DFT results

## Sc₂TeSe₂ in Immm
a calculation of effective masses (r²SCAN on HSE06+D3's structure, without spin-orbit coupling) results
m*_e along the lightest axis: 0.41 mₑ
electron effective mass in the heaviest direction: 0.57 mₑ
electron density-of-states effective mass: 1.30 mₑ
energy of the next band above the CBM at the same k-point, relative to the CBM: 0.46 eV
smallest vertical gap to the next band up among states near the conduction band edge: 0.16 eV
magnitude of the exchange splitting of the conduction band edge: 0.00 eV